Computed values

SnNa5Te (No. 194)
functional: r2SCAN meta-GGA
density ρ: 2.69 g/cc
signed distance to the hull of all other phases (positive above): 58 meV atom⁻¹
E_coh: 2.11 eV per atom
N(EF): 0.35 per eV per atom

YLu3TeSe5 (No. 8)
functional: optB86b-vdW
density ρ: 7.42 g/cc
signed distance to the hull of all other phases (positive above): 33 meV atom⁻¹

BrCl (No. 63), non-spin-polarized
functional: r²SCAN+rVV10
density ρ: 3.41 g/cc
E_coh: 1.53 eV per atom

LiMgPtSn (F-43m)
functional: r2SCAN meta-GGA
density ρ: 8.59 g/cc
signed distance to the hull of all other phases (positive above): -38 meV atom⁻¹
E_coh: 3.77 eV per atom
N(EF): 0.26 per eV per atom

SrB4O7 (Pmn21)
functional: r2SCAN meta-GGA
density ρ: 4.01 g/cc
signed distance to the hull of all other phases (positive above): -24 meV atom⁻¹
E_coh: 6.69 eV per atom
experiment: density 4.01 g/cm³ (orthorhombic, single crystal)

Be2ZnP2 (P-3m1)
functional: r2SCAN meta-GGA
density ρ: 3.55 g/cc
signed distance to the hull of all other phases (positive above): 79 meV atom⁻¹
E_coh: 3.40 eV per atom
N(EF): 0.11 per eV per atom

V3H5 (No. 164), non-spin-polarized
functional: r2SCAN meta-GGA
density ρ: 4.92 g/cc
E_coh: 3.40 eV per atom
N(EF): 0.47 per eV per atom

NbNdBa2O6 (No. 87), non-spin-polarized
functional: GGA-PBE
density ρ: 6.26 g/cc
experiment: NbNdBa2O6 (Fm-3m): density 6.534 g/cm³